Computed values

With r²SCAN, we obtain for a (001)-oriented surface of ZrTiSi₂Se₂ (No. 99) (Se-terminated, with Ti beneath) a work function φ of 5.1 eV.

With r2SCAN + spin-orbit coupling, we obtain for electron carriers in laurionite-type Pb(OH)Br a 600 K Seebeck coefficient when doped to 1e+18 carriers per cubic centimeter of -682 μV/K, a 600 K Seebeck coefficient when doped to 1e+19 carriers per cubic centimeter of -484 μV/K, a 600 K Seebeck coefficient when doped to 1e+20 carriers per cubic centimeter of -289 μV/K and a 600 K Seebeck coefficient when doped to 1e+21 carriers per cubic centimeter of -116 μV/K.

With r²SCAN, we obtain for stannite-type Cu₂ZnGeSe₄ (+1% biaxial strain in the (001) plane) a lowest Γ-point phonon frequency excluding acoustic modes (imaginary reported as negative) of 62.95 1/cm.

With r²SCAN, we obtain for TaMn₂Ga₅ (No. 139) a Drude plasma energy ħΩ_p of 3.68 eV, a root-mean-square Fermi velocity of 4.32 ×10⁵ m/s, a product of electrical resistivity ρ and carrier mean free path λ of 16.9 ×10⁻¹⁶ Ω m², a lowest plasma frequency ωp of 3.26 eV, a ħω_p (max) of 3.87 eV and a resistivity scaling figure of merit ρλ for the best axis of 15.1 ×10⁻¹⁶ Ω m².

With r²SCAN, we obtain for Ta₄Ni₂N (No. 227) an avg. on-site spring constant k of Ta of 253 N/m, an avg. on-site spring constant k of Ni of 149 N/m and an avg. on-site spring constant k of N of 277 N/m.

With r²SCAN, we obtain for metavariscite-type InPO₄·2H₂O a conduction-band effective mass 8° off the bc-plane normal of 0.50 m₀, an electron effective mass along the b axis of 0.51 m₀ and a conduction-band effective mass at 8° from the c axis of 0.53 m₀.

Calculations on a (001)-oriented surface of tetragonal SrSnO₃ (No. 140) with r²SCAN yield a surface energy of 1.3 J m⁻².

With r²SCAN, we obtain for Ag₂AlGaO₄ (No. 164) (1 + 1 superlattice) a highest Gamma-point phonon wavenumber of the calculated cell of 743.3 1/cm.

Calculations on CaAgAsO₄ (No. 63) (at 300 K) with r²SCAN yield a Λ_median of heat-carrying phonons of 6.6 nm, a v_median of heat-carrying phonons of 2.3 km/s and a κ-weighted median phonon relaxation time of 2.8 ps.

Calculations on electron carriers in Li₅GaS₄ (No. 11) with HSE06 + spin-orbit coupling yield a maximum power factor divided by relaxation time at 300 K of 5.0 ×10¹⁰ W/(m K² s), a maximum power factor divided by relaxation time at 600 K of 14 ×10¹⁰ W/(m K² s) and a maximum power factor divided by relaxation time at 900 K of 25 ×10¹⁰ W/(m K² s).

Calculations on CaPtIn₂ (No. 63) with r²SCAN yield an electric field gradient Vzz at Ca of 3.31 ×10²¹ V/m², an EFG asymmetry parameter η at the Ca site of 0.86, a magnitude of CQ(Ca) of 3.26 MHz, a max. NQR freq. (Ca) of 0.644 MHz, an electric field gradient Vzz at In of 7.72 ×10²¹ V/m² and an EFG asymmetry parameter η at the In site of 0.30.

With r2SCAN+rVV10, we obtain for cubic ScAuSn (100) on top of rhombohedral NaRhO₂ (101̄4) a work of separation (WoS) of 1.47 J m⁻², a minimum interfacial distance of 2.05 Å and a potential step due to the interface dipole of 0.37 eV.